Calculated properties

r²SCAN+rVV10 gives KLi2AsSe4 [I-42m] an enthalpy of formation of -0.90 eV/atom.
r²SCAN with spin–orbit coupling predicts that conduction-band electrons in La2Si4CN6 [Pnma] has a thermoelectric power (TEP) at room temperature with doping of 1e+18 per cubic centimetre of -564 μV/K, a thermoelectric power (TEP) at room temperature with doping of 1e+19 per cubic centimetre of -367 μV/K, a thermoelectric power (TEP) at room temperature with doping of 1e+20 per cubic centimetre of -179 μV/K and a thermoelectric power (TEP) at room temperature with doping of 1e+21 per cubic centimetre of -45 μV/K.
DFT-r2SCAN predicts that MgIrP [Pnma] has an average net Bader charge per Mg atom of 1.67 e, an average net Bader charge per Ir atom of -1.05 e and an average net Bader charge per P atom of -0.62 e.
DFT-r2SCAN predicts that Sc3Se [Cmcm] has a bulk modulus B_0 of 73 GPa.
DFT-r2SCAN gives MgPd5Pt6 [Immm] an imaginary part of the interband dielectric function at 0.5 eV of 142, an imaginary part of the interband dielectric function at 0.75 eV of 79, an imaginary part of the interband dielectric function at 1 eV of 57, an imaginary part of the interband dielectric function at 1.25 eV of 43, an imaginary part of the interband dielectric function at 1.5 eV of 33 and an imaginary part of the interband dielectric function at 2 eV of 20.
SevenNet-l3i5+D3(BJ) (machine-learned potential) predicts that IrSF [P3m1] (at p = 4 GPa) (remark: without LO-TO splitting) has a highest Γ-point phonon frequency of 440 cm^-1.
PBE0 gives spinel CdIn2O4 [Fd-3m] a lowest optical phonon frequency at Γ (imaginary shown as negative) of 89.99 cm^-1.
r²SCAN with spin–orbit coupling gives NiPd4Al [Cmmm] a μ_orb of Ni (spins ∥ b) of 0.058 μ_B and a Ni orbital magnetic moment (spin quantization axis along a) of 0.066 μ_B.